Q: What does r2SCAN meta-GGA give for Ag4Al in Cmmm?
A: The volume of the conventional unit cell (Z = 2) is 183.4 Å³ and the volume per atom is 18.34 Å³.

Task: estimate the r2SCAN meta-GGA result for Li2TiTeO6 in Pnn2.
Answer: unit cell volume 209.0 Å³ and number of atoms in the cell 20

Task: estimate the r2SCAN+rVV10 result for SrInC6Se2 in P3.
Answer: unit cell volume (Z = 2) 362.8 Å³ and volume per atom 18.14 Å³

Q: What does r2SCAN meta-GGA give for Na2UGeO6 in P42/m?
A: The cell volume (20 atoms) is 279.8 Å³.

Q: What does r2SCAN meta-GGA give for Li2NiIn in F-43m?
A: The unit cell volume is 234.3 Å³, the number of atoms in the cell is 16 and the volume per atom is 14.64 Å³.

Task: estimate the GFN1-xTB (tight binding) result for SnSi3 in Pmn21.
Answer: unit cell volume (8 atoms) 193.3 Å³

Q: What does GGA-PBE give for SnSi4Ge5 in R3m?
A: The cell volume V (hexagonal axes, 30 atoms) is 720.7 Å³.

Task: estimate the r2SCAN meta-GGA result for LuMnRu2 in Fm-3m.
Answer: cell volume (16 atoms) 252.6 Å³

Q: What does HSE06 hybrid DFT give for LaEuPo2 in P4/mmm?
A: The volume of the unit cell (4 atoms) is 147.9 Å³.

Q: What does r2SCAN+rVV10 give for In2SnI8 in C2/m?
A: The unit cell volume (22 atoms) is 955.5 Å³.

Q: What does HSE06 hybrid DFT give for Ti3Sn2O10 in Cmm2?
A: The volume of the conventional unit cell (60 atoms) is 659.4 Å³ and the volume per atom is 10.99 Å³.

Q: What does DFT-LDA give for LiAgGa2Te4 in I-4?
A: The unit-cell volume (16 atoms) is 455.4 Å³.

Q: What does r2SCAN+rVV10 give for Rb2CuInCl6 in P-3m1?
A: The unit cell volume is 259.2 Å³ and the number of atoms in the cell is 10.

Task: estimate the r2SCAN meta-GGA result for Mg2InTaO6 in R3.
Answer: volume of the unit cell (hexagonal axes) 335.4 Å³, number of atoms in the cell 30 and volume per atom 11.18 Å³

Q: What does rev-vdW-DF2 give for HfNbPt2S8 in P2/m?
A: The cell volume (12 atoms) is 238.9 Å³.

Q: What does SevenNet-0 (machine-learned potential) give for Ba2CdB6O12 in R-3?
A: The unit cell volume (hexagonal axes) is 809.5 Å³ and the number of atoms in the cell is 63.

Task: estimate the r2SCAN meta-GGA result for TlCrO2 in R-3m.
Answer: volume of the conventional unit cell (hexagonal axes, 12 atoms) 157.9 Å³ and volume per atom 13.16 Å³

Q: What does r2SCAN meta-GGA give for LaScO3 in R-3c?
A: The unit cell volume (hexagonal axes, Z = 6) is 398.8 Å³.

Task: estimate the DFT-LDA result for Te in Pm-3m.
Answer: unit cell volume 30.41 Å³, number of atoms in the cell 1 and volume per atom 30.41 Å³

Task: estimate the r2SCAN meta-GGA result for NaCoAs in P4/nmm.
Answer: conventional cell volume (Z = 2) 104.6 Å³ and volume per atom 17.43 Å³

Task: estimate the r2SCAN+rVV10 result for Cd6S2Se3Te in P3m1.
Answer: cell volume (Z = 1) 338.4 Å³

Q: What does r2SCAN+rVV10 give for MnN in P63/mmc?
A: The conventional cell volume is 36.68 Å³ and the number of formula units Z is 2.

Task: estimate the DFT-LDA result for orthorhombic PtSi in Pnma.
Answer: volume of the unit cell 117.2 Å³, number of atoms in the cell 8 and volume per atom 14.65 Å³

Q: What does r2SCAN meta-GGA give for Mg4HfN4 in P2/m?
A: The unit cell volume is 113.7 Å³, the number of formula units Z is 1 and the volume per atom is 12.63 Å³.